Calculated properties

r²SCAN gives CeY11Co35GaB24 [Amm2] (remark: the magnetic order is undecided) a magnetic moment per formula unit of 3.31 μB.

r²SCAN gives LaPd6Sn [P4/mmm, No. 123] a magnetic moment per formula unit of 0.00 μB.

AM05+SOC gives L12 CrNi3 a magnetic moment per formula unit of 2.15 μB.

PBEsol predicts that Sc3AsS [Pnma, No. 62] has a magnetic moment per formula unit of 0.00 μB.

r²SCAN+D4 predicts that Bi2Po2Te [R-3m] has a magnetic moment per formula unit of 0.00 μB.

r²SCAN predicts that Cr3S4-type Co3Se4 (remark: other calculations of this phase find no net moment) has a magnetic moment per formula unit of 2.47 μB.

rev-vdW-DF2 predicts that CePt2 [Fd-3m] (remark: in its own antiferromagnetic order) has a magnetic moment per formula unit of 0.00 μB.

r²SCAN gives TaWMn4AlSn [R3m] a magnetic moment per formula unit of 10.57 μB.

r²SCAN gives TlVO2F2 [Pmc2_1, No. 26] a magnetic moment per formula unit of 0.00 μB.

r²SCAN gives Pd3Au5 [P-6m2, No. 187] a magnetic moment per formula unit of 0.00 μB.

PBE predicts that Ba2MnMoO6 [I4/mmm] (remark: not the ground state) has a magnetic moment per formula unit of 4.67 μB.

PBEsol gives DyRhBi [F-43m, No. 216] (remark: 4f moments left out) a magnetic moment per formula unit of 0.00 μB.

r²SCAN+rVV10 predicts that TlRhS2 [R-3m, No. 166] has a magnetic moment per formula unit of 0.00 μB.

PBE gives LaOsSi [P4/nmm, No. 129] a magnetic moment per formula unit of 0.00 μB.

r²SCAN gives TmRuP [Pnma, No. 62] (remark: 4f moments left out) a magnetic moment per formula unit of 0.00 μB.

r²SCAN predicts that TiTaNi6 [P-6m2, No. 187] has a magnetic moment per formula unit of 0.00 μB.